Computed values

We ran r²SCAN on orthorhombic intermetallic Sc3Zr2TiCo6 (space group Cmmm) (remark: doubtful) and found that its average distance from Zr to its 8 nearest neighbors is 2.692 angstrom. When monoclinic Tl2Cr3Se6 (thallium chromium selenide) (space group C2/m) is calculated with r²SCAN, the site-projected magnetic moment of Tl is -0.03 Bohr magnetons. We ran r2SCAN shifted to the HSE06 gap on monoclinic Mg6Se5S (space group C2/m) and found that its n∞ is 2.39, its high-frequency dielectric constant is 5.70, its n(589 nm) is 2.50, its Δn (long-wavelength limit) is 0.001, its birefringence Δn at 589 nm is 0.001 and its Abbe number Vd is 18. We ran r²SCAN on tetragonal intermetallic BaAl4 (space group I4/mmm) and found that its magnetic moment per atom is 0.00 μ_B/atom. We ran r²SCAN on amorphous Si82La11Mg7 oxynitride with 26% N (remark: a learned potential made the glass) and found that its energy of formation per atom is -2.443 eV atom⁻¹. When orthorhombic HfTaC2 (hafnium tantalum carbide) (space group Pmmn) is calculated with r²SCAN, the heat of formation is -0.97 eV atom⁻¹. When U2Mn3Si5 (space group P4/mnc) is calculated with r²SCAN, the uranium 6d density of states at the Fermi energy per eV per uranium atom is 0.33, the uranium 5f density of states at the Fermi energy per eV per uranium atom is 1.57, the manganese 3d density of states at the Fermi energy per eV per manganese atom is 0.87 and the silicon 3p density of states at the Fermi energy per eV per silicon atom is 0.14. When tetragonal ScHfN2 (scandium hafnium nitride) (space group P4/mmm) is calculated with r²SCAN, the visible transmittance T_vis at a film thickness of 10 nm is 89 %, the spectral width of the hyperbolic regime is 0.00 eV and the absorptive part ε2 of the interband dielectric function averaged from 800 to 2500 nm is 0.90. When AgInZrS4 (space group Imma) (at 300 K) is calculated with r²SCAN, the lattice contribution to the thermal conductivity is 1.3 W m-1 K-1, the phonon thermal conductivity of the isotopically pure crystal is 1.3 W m-1 K-1, the lattice contribution to the thermal conductivity with 100 nm grains is 1.0 W m-1 K-1, the lattice thermal diffusivity (D_lat) is 0.77 mm²/s, the CV/V is 1.69 MJ/(m³ K) and the anharmonic phonon line width in % of frequency (heat-capacity-weighted average) is 6.2. When tetragonal Ca4CuO5 (calcium copper oxide) (space group I4/m) is calculated with r²SCAN, the magnetic moment per atom is 0.10 μ_B/atom. We ran r²SCAN on the O 1s core level of BiScUO6 (space group P-31c) (reference: IrO2, in space group 136) and found that its EB referred to the valence-band maximum (VBM) is 528.21 eV, its binding energy shift ΔEB is -1.79 eV, its initial-state term of the binding energy shift ΔEB is -2.71 eV and its screening contribution to ΔEB is 0.93 eV. When cubic PbTiF6 (lead titanium fluoride) (space group Fm-3m) (+3% uniaxial strain along [001]) is calculated with r²SCAN (remark: doubtful), the signed birefringence (nε − nω) is -0.005.